DFT results

We ran r2SCAN on RhAl6Ge2 in No. 189 and found that its bulk resistivity at room temperature is 15.3 μΩ cm.
We ran PBEsol on CuInSn in No. 186 and found that its bulk resistivity at room temperature is 12.1 μΩ cm.
When CsRu2As2 in No. 139 is calculated with r2SCAN, the bulk resistivity at room temperature is 32.0 μΩ cm.
We ran r2SCAN on MgY4Zn2Al in No. 166 and found that its bulk resistivity at room temperature is 48.2 μΩ cm.
We ran PBEsol on Sc3Ir2Ni in No. 65 and found that its bulk resistivity at room temperature is 7.1 μΩ cm.
We ran PBEsol on CaZnSi in No. 194 and found that its bulk resistivity at room temperature is 68.0 μΩ cm.
When Ti3P-type Ta3Si is calculated with PBEsol, the bulk resistivity at room temperature is 130.0 μΩ cm.
We ran r2SCAN on PdAg in P-6m2 and found that its bulk resistivity at room temperature is 3.5 μΩ cm.
When Ni2SbTe2 in P63/mmc is calculated with r2SCAN, the bulk resistivity at room temperature is 31.0 μΩ cm.
We ran PBEsol+SOC on Ca2Pt2Ga in No. 15 and found that its bulk resistivity at room temperature is 51.0 μΩ cm.
We ran r2SCAN on ordered W1.5Mo1.5Al in No. 25 and found that its bulk resistivity at room temperature is 22.3 μΩ cm.
We ran PBEsol on MgNbRuNi in No. 216 and found that its bulk resistivity at room temperature is 32.1 μΩ cm.
When Nb4ZnAlN2 in P-6m2 is calculated with PBEsol, the bulk resistivity at room temperature is 40.1 μΩ cm.
When IrPdMg2 in No. 225 is calculated with r2SCAN, the bulk resistivity at room temperature is 3.4 μΩ cm.
When ZrAgCu4 in No. 216 is calculated with r2SCAN, the bulk resistivity at room temperature is 31.4 μΩ cm.
We ran r2SCAN on Sr2ZrAlO6 in Fm-3m and found that its bulk resistivity at room temperature is 33.8 μΩ cm.